First-principles data

Na2AcCmPo4 (space group R-3m) by r2SCAN meta-GGA → cell volume (hexagonal axes, 24 atoms) 898.3 Å³, volume per atom 37.43 Å³
LaBiO2Cl2 (space group P21/m, monoclinic) by r2SCAN meta-GGA → unit-cell volume (12 atoms) 233.9 Å³, volume per atom 19.49 Å³
rock-salt gallium nitride by DFT (PBEsol) → cell volume (8 atoms) 75.29 Å³
RbCu2VS4 (space group Ama2, orthorhombic) by HSE06 hybrid DFT → volume of the conventional unit cell (Z = 4) 762.5 Å³
Ag2HgGeS2Te2 (space group Fmm2, orthorhombic) by r2SCAN meta-GGA → cell volume V (32 atoms) 885.6 Å³
In3AlP3As (space group Cm, monoclinic) by r2SCAN meta-GGA → volume of the conventional unit cell 399.0 Å³, number of formula units Z 2
Sr4SiGe3 (space group Cm, monoclinic) by SevenNet-l3i5 (machine-learned potential) → unit cell volume 465.3 Å³, number of formula units Z 2, volume per atom 29.08 Å³
Ti6InGaN2 (space group Fm-3m) by HSE06 hybrid DFT → conventional cell volume (40 atoms) 559.3 Å³
CuMn3O4 (space group Cmmm, orthorhombic) by r2SCAN+U → unit cell volume 170.4 Å³, number of formula units Z 2
silver antimonate (space group R-3c, rhombohedral) by DFT (PBEsol) → conventional cell volume (hexagonal axes, Z = 6) 357.2 Å³
fluorite-type lutetium dihydride (space group Fm-3m, cubic) by vdW-DF-cx → conventional cell volume (12 atoms) 122.8 Å³, volume per atom 10.23 Å³
Ge3Nb3N4O6 (space group Amm2, orthorhombic) by SevenNet-0 (machine-learned potential) → volume of the unit cell 389.8 Å³, number of formula units Z 2
Ca2Zr10Bi2N5 (space group I-4m2) by r2SCAN meta-GGA → unit cell volume (38 atoms) 728.1 Å³
Sr6ZnIn (space group Cmmm, orthorhombic) by BEEF-vdW → volume of the conventional unit cell (16 atoms) 705.4 Å³
rock-salt scandium monosulfide by DFT (PBEsol) → conventional cell volume 136.3 Å³, number of formula units Z 4
Nb3S4Se2 (space group P3m1) by r2SCAN+D3(BJ) → unit cell volume (Z = 1) 187.4 Å³
Ti5NiSn2 (space group I4/mcm, tetragonal) by DFT (PBEsol) → cell volume V (Z = 4) 540.2 Å³
TcBe3 (space group Pm-3m, cubic) by DFT (PBE) → cell volume V 38.52 Å³, number of formula units Z 1
silicon ditelluride (space group I41/acd, tetragonal) by r2SCAN+rVV10 → unit-cell volume 3267 Å³, number of atoms in the cell 96
potassium hexabromoplatinate(IV) (space group C2/m, monoclinic) by r2SCAN+rVV10 → volume of the conventional unit cell (18 atoms) 532.6 Å³
LaLuV2O8 (space group I-4m2, tetragonal) by LDA+U → unit cell volume 321.4 Å³, number of atoms in the cell 24
La7Mg (space group Fm-3m, cubic) by r2SCAN meta-GGA → unit cell volume (Z = 4) 1120 Å³
CsYCdI6 (space group P312, trigonal) by r2SCAN meta-GGA → volume of the unit cell 458.0 Å³, number of atoms in the cell 9
SnZrMoSe6 (space group P3m1, trigonal) by rVV10 → cell volume V 222.4 Å³, number of atoms in the cell 9
Ag2ZnSnS4 (space group I-4) by DFT-LDA → volume of the unit cell 343.7 Å³, number of atoms in the cell 16, volume per atom 21.48 Å³
Hf2TiN3 (space group I4/mmm, tetragonal) by PET-OMAD-S (machine-learned potential) → volume of the unit cell (Z = 2) 129.6 Å³
CuInSe2 (space group Pmn21) by DFT (PBE) → unit cell volume (Z = 2) 205.0 Å³, volume per atom 25.62 Å³
Y3S4 (space group I-43d, cubic) by r2SCAN+rVV10 → unit cell volume 570.6 Å³, number of formula units Z 4
HfNb2C2 (space group R3m) by r2SCAN meta-GGA → unit cell volume (hexagonal axes) 203.1 Å³, number of formula units Z 3, volume per atom 13.54 Å³
Al2Ga4P3As3 (space group P1) by PET-MAD-S 1.6+D3(BJ) (machine-learned potential) → unit cell volume (12 atoms) 255.0 Å³
Hf2Ge2TeSe (space group P4mm) by r2SCAN+rVV10 → unit cell volume (6 atoms) 123.5 Å³
SnSi5 (space group Imm2, orthorhombic) by BLYP → volume of the conventional unit cell 289.3 Å³, number of atoms in the cell 12